DFT results

When Zr₅FeBi₃ (P6̄2m) is calculated with r2SCAN, the net spin moment is 0.0 μB per atom.
When In(101) on TiO2(101) (anatase structure) is calculated with r2SCAN+rVV10 (remark: this method failed a lab check: a work of adhesion's change between two substrates), the interface separation energy is 0.55 J/m^2, the min(W_sep, 2γ_metal) is 0.55 J/m^2 and the Young contact angle θ_Y is 87 degrees.
When the tetragonal Ca₃BN₃(110)/tetragonal LaCuOSe(101) interface is calculated with r2SCAN+rVV10, the work of separation per unit area is 0.976 J/m^2, the minimum distance across the interface d_min is 1.93 Å and the interfacial dipole shift is -0.110 eV.
We ran r2SCAN on Au₆GaGe (P1̄) and found that its average Bader charge of Au is -0.23 e, its average Bader charge of Ga is 0.78 e and its average Bader charge of Ge is 0.62 e.
We ran PET-OMat-S (machine-learned potential) on LaY₂Co₂B₂O₃ (I4/mmm) (biaxially strained by +1% in the (001) plane) and found that its strain energy is 2.138 meV/atom and its average in-plane stress (σ_xx + σ_yy)/2 (tensile > 0) is 2.687 GPa.
We ran r2SCAN on SbO(PO4) (Fddd) and found that its average Bader charge of Sb is 3.20 e, its average Bader charge of P is 3.90 e and its average Bader charge of O is -1.42 e.
When Sr₃Cu₂Fe₂O₅S₂ (I4/mmm) is calculated with r2SCAN, the ΔE_hull is 0.0 meV/atom, the cohesive energy E_c is 5.01 eV per atom and the mass density is 5.32 g/cm^3.
When Na₄Zr₂Ge₃O₁₂ (R3̄c) is calculated with r2SCAN, the heat of formation is -2.4 eV per atom.
We ran HSE06+BSE on BaCa2F6 (Immm) (on the lattice of BaPb2F6) and found that its binding energy of the first direct exciton is 1.207 eV, its E_opt (first bright exciton) is 6.999 eV and its n_BSE(589 nm) is 1.512.
We ran DD-RSH-CAM on Zr on Bi's site in BiSnBS4 (P21) and found that its (−2/−3) charge transition level above the VBM is 2.20 eV and its (−2/−3) charge transition level below the CBM is 0.03 eV.
We ran the study of adsorption in the RPA (on RPBE's orbitals and structures) on a (010)-oriented Ni₃Ga₂Al surface (Cmmm) (sites: 2) and found that its E_top − E_other for CO (RPA, most favorable other site) is -0.23 eV.
When La₃BiTe₃ (R3̄) is calculated with HSE06 + SOC, the thermopower of the undoped material at room temperature assuming DOS-proportional scattering is -332 uV/K, the thermopower of the undoped material at 600 K assuming DOS-proportional scattering is -198 uV/K and the thermopower of the undoped material at 900 K assuming DOS-proportional scattering is -141 uV/K.
We ran r2SCAN on LaAuSi₂ (Cmcm) and found that its number of 5d electrons per lanthanum atom in filled states is 2.3, its centre of gravity of the occupied La 5d states with respect to the Fermi energy is -2.79 eV, its number of 4f electrons per lanthanum atom in filled states is 0.2, its centre of gravity of the occupied La 4f states with respect to the Fermi energy is -1.94 eV, its number of 5d electrons per gold atom in filled states is 9.6 and its centre of gravity of the occupied Au 5d states with respect to the Fermi energy is -5.66 eV.
We ran HSE06 on Mn2FeCoC4 (I-4) (-2.4% uniaxial strain along [001]) and found that its electronic DOS in a window of about ±0.2 eV centered on the Fermi energy is 0.242 states/eV per atom, its electron spin polarization in an energy window around E_F is 16.78 % and its maximum local spin moment is 2.840 μB.
When Sn₂(PO₄)Cl (Ama2) is calculated with r2SCAN, the effective mass of holes in the b direction is 0.48 m0, the hole eff. mass (c direction) is 0.84 m0 and the m_h* (∥ a) is 1.2 m0.
We ran r2SCAN+rVV10 on Ta5Sn2Ge (Cmcm) and found that its mass density is 13.72 g/cm^3, its ΔE vs. competing phases is 138 meV/atom, its cohesive energy E_c is 6.59 eV per atom and its total density of states (TDOS) at E_F is 0.50 per eV per atom.
When Ca5Au2Sn (I4/mcm) is calculated with r2SCAN, the volume per atom is 29 Å^3/atom.
When Nb₂V₃W₂ (C2/m) is calculated with r2SCAN, the absorptive part of the interband relative permittivity at 0.5 eV is 145, the absorptive part of the interband relative permittivity at 0.75 eV is 66, the absorptive part of the interband relative permittivity at 1 eV is 37, the absorptive part of the interband relative permittivity at 1.25 eV is 27, the absorptive part of the interband relative permittivity at 1.5 eV is 27 and the absorptive part of the interband relative permittivity at 2 eV is 26.
We ran r2SCAN+D3(BJ) on Se₂S (P2₁) (biaxially strained by -1.2% in the (001) plane) (remark: doubtful: it relaxed to a cell whose proportions differ from the given one's by over 8%) and found that its conduction-band effective mass is 0.44 m0.
When ordered Y₂Hf₀.₅Zr₀.₅Zn₃ (C2/m) is calculated with HSE06, the volume per atom is 21 Å^3/atom.
We ran HSE06 on S on O's site next to a vacancy of O in alpha-quartz SiO2 (P3221) and found that its (0/−1) charge transition level above the VBM is 7.55 eV and its (0/−1) charge transition level below the CBM is 0.24 eV.
When NiPtB₂ (I4̄m2) (under 4.5 GPa pressure) is calculated with vdW-DF-cx, the volume per atom is 12 Å^3/atom.
We ran PBEsol on CoSn₂ (I4/mcm) (under uniaxial strain of +2.4% in the [100] direction, other dimensions fixed) (remark: without LO-TO splitting) and found that its maximum zone-center phonon frequency (no LO-TO splitting) is 220 cm⁻¹.
When Ti₅Ga₃ (P6₃/mcm) is calculated with r2SCAN (remark: without LO-TO splitting), the maximum zone-center phonon frequency (no LO-TO splitting) is 319 cm⁻¹.